Fe$_{8}$TaZr$_{3}$ [R3m] | r2SCAN meta-GGA | DOS at E$_{F}$ with SOC: 0.59 per eV per atom | binding energy per atom relative to free atoms (SOC included): 5.25 eV per atom
MoS2 on WSeS | r2SCAN+rVV10 with HSE06 band edges | CBM of MoS$_{2}$ relative to WSeS: -0.159 eV